ordered In₀.₅Al₀.₅N (space group Pna2₁); r2SCAN; highest polar longitudinal frequency: 801 cm-1
Mg₂AsN₃ (space group Cmc2₁); r2SCAN; highest polar longitudinal frequency: 915 cm-1
MgP2 (space group Pna21); r2SCAN; highest polar longitudinal frequency: 466 cm-1
Ti₂Ni₂InBi (space group I4̄2d); r2SCAN; highest polar longitudinal frequency: 274 cm-1